thiospinel magnesium thiochromite; r2SCAN+rVV10; unit cell volume (Z = 8): 1045 Å³
iron monosulfide (FeS) (I4̄m2); DFT-PBE; cell volume V: 67.09 Å³; number of atoms in the cell: 4
Al₃Ni₂W₃ (P6̄2m); DFT (r2SCAN); volume of the unit cell (8 atoms): 115.3 Å³
TeS2 (C2); rev-vdW-DF2 (remark: doubtful: it relaxed to a cell whose proportions differ from the given one's by over 8%); volume of the conventional unit cell (6 atoms): 154.4 Å³; volume per atom: 25.74 Å³
RbH₂BrF₈ (C2/m); DFT (r2SCAN); volume of the conventional unit cell: 369.6 Å³; number of formula units Z: 2
Mo2Sn3Sb (Fmm2); SOGGA11; unit-cell volume: 507.9 Å³; number of formula units Z: 4
Cs₂NiPO₅H (Cc); r2SCAN+U; volume of the unit cell: 702.8 Å³; number of atoms in the cell: 40
NaInTiCl6 (P312); r2SCAN+U+rVV10; conventional cell volume: 244.3 Å³; number of atoms in the cell: 9
Y6In2CN (P4/mmm); DFT-PBEsol; volume of the unit cell: 223.2 Å³; number of atoms in the cell: 10
SnCuDy₃Se₇ (P6₃); DFT (r2SCAN); unit cell volume (Z = 2): 583.0 Å³
molybdenum monophosphide (MoP) (P6₃/mmc); DFT (LDA); unit cell volume (Z = 2): 55.66 Å³
Mn₅K₂Cl₁₂ (P2/m); r2SCAN+U+rVV10; volume of the conventional unit cell: 533.1 Å³; number of formula units Z: 1